Simulation summary

We ran PBEsol+SOC on the (0001) face of CrAl3 (P63/mmc, #194) (4.5 Å thick film) and found that its density of states within about 0.2 eV of the Fermi energy is 0.794 states/eV per atom, its largest local spin magnetic moment μ_spin is 2.147 μ_B and its largest single-atom μ_orb (magnitude) is 0.001 μ_B.

We ran HISS on an isolated sheet of ZrTe3 (P21/m, #11) (3-layer stack) and found that its density of states within about 0.2 eV of the Fermi energy is 0.198 states/eV per atom.